Calculated properties

| compound | space group | theory | result |
|---|---|---|---|
| Na<sub>2</sub>La<sub>2</sub>SbCl<sub>5</sub> | I4/mmm, No. 139 | SevenNet-l3i5+D3(BJ) (machine-learned potential) | unit-cell volume 659.0 Å³; number of atoms in the cell 20; volume per atom 32.95 Å³ |
| TiCo<sub>2</sub>Pt | P4/mmm, No. 123 | r²SCAN | conventional cell volume (Z = 1) 51.64 Å³ |